Simulation summary

Ag2CrCl6 (silver chromium chloride) [#2] by r²SCAN+rVV10 -> volume of the conventional unit cell (Z = 1) 203.9 Å³, volume per atom 22.66 Å³
Z phase (NbCrN) by DFT (PBE) -> volume of the conventional unit cell 67.38 Å³, number of formula units Z 2
intermetallic Ti5W [#65] by PET-MAD-S 1.6 (machine-learned potential) -> volume of the conventional unit cell (12 atoms) 205.3 Å³, volume per atom 17.10 Å³
rhodochrosite (MnCO3) [#167] by PBE+U (remark: not the ground state) -> volume of the conventional unit cell (hexagonal axes) 320.4 Å³, number of atoms in the cell 30
Mn2WSi (manganese tungsten silicide) [#40] by MACE-MPA-0 (machine-learned potential) -> volume of the conventional unit cell (16 atoms) 199.5 Å³, volume per atom 12.47 Å³
CaSbN [P21/m] by PET-OMAD-S (machine-learned potential) -> volume of the conventional unit cell 120.7 Å³, number of atoms in the cell 6
Ni2Pt2TiSi3 (nickel platinum titanium silicide) [#3] by DFT (PBEsol) -> volume of the conventional unit cell 104.5 Å³, number of formula units Z 1
Cs2CuInCl6 (cesium copper indium chloride) [#225] by DFT (PBEsol) -> volume of the conventional unit cell (40 atoms) 1031 Å³, volume per atom 25.77 Å³
intermetallic Sr2Ru [#225] by DFT (r2SCAN) -> volume of the conventional unit cell (12 atoms) 376.1 Å³
ordered WSe0.5Te1.5 [#44] by rev-vdW-DF2 -> volume of the conventional unit cell (24 atoms) 584.6 Å³, volume per atom 24.36 Å³
ZnMgTi2Sc4N2 [#139] by hybrid DFT (HSE06) -> volume of the conventional unit cell 325.1 Å³, number of atoms in the cell 20
Co6CdP4 (cobalt cadmium phosphide) [#187] by DFT (PBE) -> volume of the conventional unit cell 128.0 Å³, number of formula units Z 1
YFBr2 [#194] by DFT (LDA) -> volume of the conventional unit cell 177.7 Å³, number of formula units Z 2
Be2(SO4)F2 [C2] by DFT (r2SCAN) -> volume of the conventional unit cell 191.5 Å³, number of formula units Z 2
HfZr3Al2C2 (hafnium zirconium aluminum carbide) [#156] by DFT (r2SCAN) -> volume of the conventional unit cell (8 atoms) 137.4 Å³
Th4N4BrF3 [#107] by DFT (PBEsol) -> volume of the conventional unit cell (Z = 2) 416.2 Å³